| Formula | Space group | Method | Heat capacity at constant pressure at 300 K by r2SCAN [J/(mol K)] |
|---|---|---|---|
| LiRh2P | Fm-3m | r²SCAN, quasi-harmonic to first order, at constant pressure, with the electrons' part, if any | 90.4 |
| Li5NdB16O28 | P1 | r²SCAN, quasi-harmonic to first order, at constant pressure, with the electrons' part, if any | 655 |